r2SCAN meta-GGA predicts that CsCl-type CoBe has an attenuation length at a wavelength of 30.4 nm from time-dependent DFT of 24.8 nm, an attenuation length at a wavelength of 58.4 nm from time-dependent DFT of 6.8 nm, a TD-DFT reflectivity R at λ = 30.4 nm of 0.84 % and a TD-DFT reflectivity R at λ = 58.4 nm of 17.7 %.